DFT results

## niobium dioxide bromide (NbO₂Br) (Pmn2₁)
r2SCAN+rVV10 results
unit cell volume (Z = 2): 165.2 Å³

## copper silver chloride CuAg₃Cl₄ (P-43m)
optB88-vdW results
unit cell volume: 203.7 Å³
number of formula units Z: 1

## calcium titanium antimonide CaTiSb₂ (R3m)
HSE12 results
unit cell volume (hexagonal axes): 317.2 Å³
number of atoms in the cell: 12
volume per atom: 26.43 Å³

## HfSiO4 (Pmma)
LDA results
unit cell volume: 268.4 Å³
number of atoms in the cell: 12
volume per atom: 22.37 Å³

## indium oxide (In₂O₃) (P-4m2)
r2SCAN+D4 results
unit cell volume (5 atoms): 69.80 Å³

## tungsten titanium carbide WTiC₂ (P31m)
r²SCAN results
unit cell volume (12 atoms): 135.0 Å³

## Na₃TaSe₂S₂ (Fmm2)
PBEsol results
unit cell volume: 951.2 Å³
number of formula units Z: 4
volume per atom: 29.73 Å³

## CaIn3Bi4 (C2/m)
r2SCAN+rVV10 results
unit cell volume: 467.8 Å³
number of atoms in the cell: 16

## C₂₈H₃₀N₄NiO₈ (P-1)
r2SCAN+rVV10 results
unit cell volume (Z = 1): 657.5 Å³
volume per atom: 9.260 Å³

## Y-Zr-In compound YZrIn (I4mm)
r2SCAN+SOC results
unit cell volume: 153.5 Å³
number of formula units Z: 2

## yttrium hydride oxide (YHO) (P-43m)
r²SCAN results
unit cell volume (12 atoms): 154.9 Å³

## cadmium mercury thallium chloride CdHg₃Tl₄Cl₄ (I-42m)
PET-OMat-S (machine-learned potential) results
unit cell volume: 785.1 Å³
number of atoms in the cell: 24

## BeCd₃TeSe₃ (R3m)
PET-MAD-S 1.6 (machine-learned potential) results
unit cell volume (hexagonal axes): 645.0 Å³
number of formula units Z: 3

## rutile-type tellurium dioxide
PBE results
unit cell volume: 88.84 Å³
number of formula units Z: 2
volume per atom: 14.81 Å³

## PuClF₂ (Cmcm)
r²SCAN results
unit cell volume: 283.8 Å³
number of formula units Z: 4

## Ba-Ag-Zn compound Ba₃Ag₃Zn (C2/m)
r²SCAN results
unit cell volume: 929.6 Å³
number of atoms in the cell: 28

## lead cadmium tin sulfide Pb₂CdSnS₄ (R-3m)
r²SCAN results
unit cell volume (hexagonal axes): 586.3 Å³
number of formula units Z: 3

## InGa2P3 (I-4m2)
GFN1-xTB (tight binding) results
unit cell volume (Z = 2): 281.1 Å³

## Sn2GeSi (R3m)
PBE results
unit cell volume (hexagonal axes): 347.0 Å³
number of formula units Z: 3

## cubic cesium lead fluoride (Pm-3m)
MACE-MPA-0 (machine-learned potential) results
unit cell volume (5 atoms): 118.3 Å³
volume per atom: 23.66 Å³

## ScAu2 (I4/mmm)
r²SCAN results
unit cell volume: 110.2 Å³
number of atoms in the cell: 6

## aluminum gallium nitride AlGa₇N₈ (P3m1)
MACE-MPA-0 (machine-learned potential) results
unit cell volume: 185.0 Å³
number of atoms in the cell: 16
volume per atom: 11.56 Å³

## La₂B₃C (Amm2)
SevenNet-0 (machine-learned potential) results
unit cell volume: 216.1 Å³
number of formula units Z: 2

## SnGeO₄ (P-42₁m)
PBEsol results
unit cell volume: 129.3 Å³
number of atoms in the cell: 12
volume per atom: 10.77 Å³

## InTaS2 (P63/mmc)
r2SCAN+rVV10 results
unit cell volume: 164.6 Å³
number of atoms in the cell: 8

## Co-Ir-Ni-Ga compound Co₂IrNi₃Ga₂ (P-4m2)
r²SCAN results
unit cell volume (8 atoms): 94.40 Å³

## Mg-Ag-Au-Zn compound Mg₂AgAu₄Zn (P4/mmm)
r²SCAN results
unit cell volume: 135.5 Å³
number of formula units Z: 1

## Na2[B(OH)4]Cl (P4/nmm)
r2SCAN+rVV10 results
unit cell volume (Z = 2): 245.3 Å³

## NpCo2 (Fd-3m)
PBEsol results
remark: doubtful: the run may have ended in a false, metastable or unconverged electronic or spin state
unit cell volume (Z = 8): 305.0 Å³

## CaAgPO₄ (Cmcm)
MACE-MPA-0+D3(BJ) (machine-learned potential) results
unit cell volume (Z = 4): 364.1 Å³

## zinc cadmium lead oxide ZnCdPb₂O₄ (I4mm)
r2SCAN+rVV10 results
unit cell volume: 826.2 Å³
number of atoms in the cell: 48
volume per atom: 17.21 Å³

## cobalt copper silicide CoCuSi₂ (Pmn2₁)
PBE results
unit cell volume (8 atoms): 100.1 Å³